Simulation summary

| formula | space group | method | remark | result |
|---|---|---|---|---|
| ZnO | Pm-3m | DFT-r2SCAN | - | conventional cell volume 18.52 Å³; number of atoms in the cell 2 |
| Mn3Ga | Pm-3n | DFT-PBE | not the ground state | conventional cell volume (8 atoms) 92.31 Å³ |
| orthorhombic MoBa₃N₄ | Pbca | DFT-HSE06 | - | conventional cell volume (Z = 8) 1377 Å³ |
| cubic tellurium (Te) | Pm3̄m | DFT (LDA) | - | conventional cell volume (1 atom) 30.44 Å³; volume per atom 30.44 Å³ |